Task: estimate the DFT-HSE06 result for SiP2O7(0001) surface in P63/m, hexagonal (half a layer of Si termination above 3 O, from the bulk band edges).
Answer: surface electron affinity 2.85 eV

Task: estimate the DFT-r2SCAN result for Rb2ZrF6(10-10) surface in P-3m1, trigonal (RbF termination above 2 F, from the bulk band edges).
Answer: surface electron affinity 0.28 eV